Q: What does r2SCAN+U+rVV10 give for CuZrI6 (C2, No. 5)?
A: The unit-cell volume is 611.7 Å³ and the number of formula units Z is 2.

Q: What does GGA-PBE give for GaAl2N2As (Imm2)?
A: The unit cell volume is 169.1 Å³, the number of atoms in the cell is 12 and the volume per atom is 14.09 Å³.